| Crystal | Space group | Case | Method | Theoretical band gap Eg [eV] | measured |
|---|---|---|---|---|---|
| Sc2ZnSnN4 | Pm | - | HSE06 | 2.00 | - |
| KBaGaF6 | P312, no. 149 | - | HSE06 | 8.17 | - |
| α-AgSbS2 | C2/c | - | DD-r²SCANH with spin-orbit coupling | 2.21 | band gap = 1.7 eV (miargyrite) |
| TaW3Mo4 | P2/m, no. 10 | - | PBEsol | 0.00 | - |
| La2CoNi3 | R-3m, no. 166 | - | r2SCAN | 0.00 | - |
| ε-Ti2N | P42/mnm | +2.4% biaxial strain in the (110) plane | r2SCAN | 0.00 | - |
| Ba2Pd2SeS3 | Pm, no. 6 | - | HSE06 | 1.30 | - |
| bismuth(III) oxide | R-3c, no. 167 | - | HSE06 | 3.44 | Bi2O3 (P21/c): band gap = 2.8 eV (approximate) |
| ordered Na0.5Li0.5O | P6_3/mmc, no. 194 | - | HSE06 | 3.71 | - |
| HfPt2Se6 | C2/m, no. 12 | - | HSE12s | 1.06 | - |
| Pa2Ru6P | Fm-3m, no. 225 | - | r2SCAN | 0.00 | - |
| (110)-oriented Hf5C4N surface | I4/m, no. 87 | 10.3 Å thick film | HSE06 | 0.00 | - |